First-principles data

WAu₂Ag in P4/mmm / AM05 / unit-cell volume 65.19 Å³ / number of atoms in the cell 4
TiMo in R-3m / GGA-PBE / unit-cell volume (hexagonal axes) 98.26 Å³ / number of formula units Z 3 / volume per atom 16.38 Å³
NaV2AsO8 in C2/m / r²SCAN / unit-cell volume 309.6 Å³ / number of formula units Z 2
(NH₄)₈Ge(TeBr₆)₃Br₆ in Pm-3m / HSE06+D3 / unit-cell volume 1157 Å³ / number of formula units Z 1
BiTe₂I₄ in P-1 / r2SCAN+D3(BJ) / unit-cell volume (Z = 2) 602.9 Å³ / volume per atom 43.07 Å³
c-Si / r²SCAN / unit-cell volume (8 atoms) 161.0 Å³ / volume per atom 20.12 Å³
Ti₃Co₃GeSi₂ in P-6 / GGA-PBEsol / unit-cell volume (9 atoms) 115.1 Å³
MgGaTlSe₂Te₂ in C2 / r²SCAN / unit-cell volume 434.6 Å³ / number of formula units Z 2 / volume per atom 31.04 Å³
Au₃Li in Fmmm / PET-OMat-S (machine-learned potential) / unit-cell volume (16 atoms) 269.6 Å³ / volume per atom 16.85 Å³
PbTiO3 in P2/c / r²SCAN / unit-cell volume (Z = 2) 170.5 Å³ / volume per atom 17.05 Å³
MnBe₂ in P6₃/mmc / r²SCAN / unit-cell volume (12 atoms) 112.2 Å³
CoIrSi4 in P4/mmm / LAK / unit-cell volume 83.53 Å³ / number of formula units Z 1